Calculated properties

Task: estimate the r²SCAN result for Cu3O5Sr2 (Cmmm, #65) (under uniaxial strain of +1.6% in the [100] direction).
Answer: longest Cu bond length in the first coordination shell 1.990 Å and average lateral strain -0.462 %

Q: What does r²SCAN give for Pt2NiCu9 (Cmmm) (+4.5% biaxial strain in the (001) plane)?
A: The longest Cu bond length in the first coordination shell is 2.816 Å and the strain perpendicular to the (001) plane is -7.189 %.